First-principles data

Formula & Symmetry & Case & Theory & Calculated min. direct gap [eV] & Median of the energy distribution of optical transitions [eV] \\
\hline
CaSn2S3 & P-3m1 & at 4.5 GPa & r²SCANh+SOC & 0.782 & 3.934 \\